Computed values

Compound  Symmetry  Functional  Result  experiment
C₁₈H₆Ca₃O₁₂  R3̄  r2SCAN+rVV10  energy above hull (E_hull) 171 meV atom⁻¹; E_coh per atom 6.00 eV/atom; D_calc 2.02 g/cc  -
Cs2Si2Se5  C2/c  r2SCAN+rVV10  energy above hull (E_hull) 0.0 meV atom⁻¹; E_coh per atom 3.75 eV/atom; D_calc 3.92 g/cc  -
C15H18N2O3  P21  r2SCAN+rVV10  energy above hull (E_hull) 131 meV atom⁻¹; E_coh per atom 4.88 eV/atom; D_calc 1.35 g/cc  -
Ge2As2O7  P-1  r²SCAN  energy above hull (E_hull) 76 meV atom⁻¹; E_coh per atom 4.53 eV/atom; D_calc 3.81 g/cc  -
Na₃Sr₃Bi₂P  P6̄2m  r2SCAN+rVV10  energy above hull (E_hull) 25 meV atom⁻¹; E_coh per atom 2.91 eV/atom; D_calc 4.72 g/cc; formation enthalpy with spin-orbit coupling -0.908 eV/atom  -
CaSe₂O₅  C2/c  r²SCAN  energy above hull (E_hull) 14 meV atom⁻¹; E_coh per atom 4.22 eV/atom; D_calc 3.62 g/cc  -
K₂SnBr₄  P2₁2₁2  r2SCAN+rVV10  energy above hull (E_hull) 11 meV atom⁻¹; E_coh per atom 3.10 eV/atom; D_calc 3.54 g/cc; formation enthalpy with spin-orbit coupling -1.484 eV/atom  -
HgPtTeO₆  P3̄1c  r²SCAN  energy above hull (E_hull) 0.0 meV atom⁻¹; E_coh per atom 3.62 eV/atom; D_calc 8.78 g/cc; formation enthalpy with spin-orbit coupling -0.786 eV/atom  -
Sr₄AlMoO₈  Cmmm  r2SCAN+U  energy above hull (E_hull) 0.0 meV atom⁻¹; D_calc 5.34 g/cc  -
Mg3CrN3  Cmcm  r²SCAN  energy above hull (E_hull) 88 meV atom⁻¹; E_coh per atom 4.10 eV/atom; D_calc 3.41 g/cc  -
NpI₃  Cmcm  r2SCAN+rVV10  energy above hull (E_hull) 0.0 meV atom⁻¹; E_coh per atom 3.74 eV/atom; D_calc 6.79 g/cc; formation enthalpy with spin-orbit coupling -1.350 eV/atom  density = 6.82 g/cm³ (298 K), formation enthalpy = -512.4 kJ/mol, or -1.3277 eV/atom (single crystal, 298 K)
Rb₂TlAlO₄  I4̄  r²SCAN  energy above hull (E_hull) 60 meV atom⁻¹; E_coh per atom 4.21 eV/atom; D_calc 5.46 g/cc; formation enthalpy with spin-orbit coupling -1.887 eV/atom  -